First-principles data

At the r²SCAN level, the (1 0 0) surface of geversite (platinum diantimonide) (terminated by Sb over Pt) shows a shift of the outer Sb atoms toward the vacuum, relative to the slab midplane of -0.13 Å. According to r²SCAN, the (001) surface of ThSiSe (space group I4/mmm) (ending in Se over Th) has a shift of the outer Se atoms toward the vacuum, relative to the slab midplane of 0.07 Å. At the r²SCAN level, sodium strontium orthoborate(0 0 1) surface (space group P21/c, no. 14) (terminated by Na over O) shows a shift of the outer Na atoms toward the vacuum, relative to the slab midplane of -0.12 Å. At the r²SCAN level, the (001) surface of ZrO2 (space group P42/nmc) (ending in O over Zr) shows a shift of the outer O atoms toward the vacuum, relative to the slab midplane of -0.04 Å. At the r²SCAN level, the (10-10) surface of Sm-Au-Sn compound SmAuSn (space group P63mc, no. 186) (terminated by AuSn over 2 Sm) shows a shift of the outer Au atoms toward the vacuum, relative to the slab midplane of -0.20 Å and a shift of the outer Sn atoms toward the vacuum, relative to the slab midplane of 0.10 Å. According to r2SCAN+rVV10, the (0 1 0) surface of Ba3Sn2O7 (barium tin oxide) (space group Cmmm, no. 65) (terminated by O over Ba) has a shift of the outer O atoms toward the vacuum, relative to the slab midplane of 0.00 Å. According to r²SCAN, the (1 0 0) surface of Sc2S (scandium sulfide) (space group P4/nmm, no. 129) (terminated by Sc2S over Sc2S) has a shift of the outer Sc atoms toward the vacuum, relative to the slab midplane of -0.16 Å and a shift of the outer S atoms toward the vacuum, relative to the slab midplane of 0.10 Å. According to r²SCAN, the (1 1 0) surface of Ti5RhSb2 (titanium rhodium antimonide) (space group I4/mcm, no. 140) (terminated by a half layer of Ti2Sb2 over 2 Ti) has a shift of the outer Ti atoms toward the vacuum, relative to the slab midplane of -0.26 Å and a shift of the outer Sb atoms toward the vacuum, relative to the slab midplane of 0.07 Å. At the r²SCAN level, MgZn2-type Tc2Tb(10-11) surface (terminated by a half layer of Tc over TbTc) shows a shift of the outer Tc atoms toward the vacuum, relative to the slab midplane of -0.21 Å. According to r2SCAN+U, MnSr2Ge2O7 melilite(1 1 0) surface (terminated by a half layer of Mn over 2 O) has a shift of the outer Mn atoms toward the vacuum, relative to the slab midplane of -0.56 Å. According to r2SCAN+U, the (100) surface of Mg2Ni3O8 (space group C2/m) (ending in Mg over 4 O) has a shift of the outer Mg atoms toward the vacuum, relative to the slab midplane of -1.53 Å. According to r²SCAN, the (100) surface of BaCu4S3 (space group Cmcm) (ending in BaCu4S3 over BaCu4S3) has a shift of the outer Ba atoms toward the vacuum, relative to the slab midplane of 0.12 Å. According to r²SCAN, the (0 0 1) surface of LaV3O9 (lanthanum vanadium oxide) (space group P21/m, no. 11) (terminated by 2 O over VO) has a shift of the outer O atoms toward the vacuum, relative to the slab midplane of -0.03 Å. At the r²SCAN level, the (001) surface of LaNi (space group Cmcm) (ending in LaNi over LaNi) shows a shift of the outer La atoms toward the vacuum, relative to the slab midplane of -0.03 Å and a shift of the outer Ni atoms toward the vacuum, relative to the slab midplane of -0.32 Å. According to r²SCAN, the (1 0 1) surface of MgPt5P (magnesium platinum phosphide) (space group P4/mmm, no. 123) (terminated by a half layer of Pt over Pt and Pt) has a shift of the outer Pt atoms toward the vacuum, relative to the slab midplane of -0.25 Å. According to r2SCAN+U+rVV10, the (11-20) surface of CsNiI3 (cesium nickel iodide) (space group P63/mmc, no. 194) (terminated by I over CsNiI) has a shift of the outer I atoms toward the vacuum, relative to the slab midplane of -0.06 Å. At the r²SCAN level, the (011) surface of MgB2C2 (space group Pnnm) (ending in C over B) shows a shift of the outer C atoms toward the vacuum, relative to the slab midplane of 0.10 Å. At the r²SCAN level, the (010) surface of Rh2Al9 (space group P21/c) (ending in Al over Al) shows a shift of the outer Al atoms toward the vacuum, relative to the slab midplane of -0.84 Å. At the r²SCAN level, the (0 0 1) surface of EuRu2Si2 (europium ruthenium silicide) (space group I4/mmm, no. 139) (terminated by a half layer of Eu over Si) shows a shift of the outer Eu atoms toward the vacuum, relative to the slab midplane of -0.25 Å. At the r²SCAN level, the (1 1 1) surface of Ba2SmReO6 (barium samarium rhenium oxide) (space group Fm-3m, no. 225) (terminated by a half layer of Sm over Ba) shows a shift of the outer Sm atoms toward the vacuum, relative to the slab midplane of -0.15 Å. According to r²SCAN, OsSbS(1 0 0) surface (space group P21/c, no. 14) (terminated by Sb over Os) has a shift of the outer Sb atoms toward the vacuum, relative to the slab midplane of 0.00 Å. According to r²SCAN, the (001) surface of LuSn2 (space group Cmcm) (ending in LuSn2 over LuSn2) has a shift of the outer Lu atoms toward the vacuum, relative to the slab midplane of -0.02 Å and a shift of the outer Sn atoms toward the vacuum, relative to the slab midplane of 0.14 Å. At the r²SCAN level, the (110) surface of V5Sb4 (space group I4/m) (ending in Sb over V) shows a shift of the outer Sb atoms toward the vacuum, relative to the slab midplane of 0.05 Å. According to r²SCAN, the (0001) surface of Sr2Zr7O16 (space group R-3) (ending in 3 O over 3 Zr) has a shift of the outer O atoms toward the vacuum, relative to the slab midplane of 0.04 Å.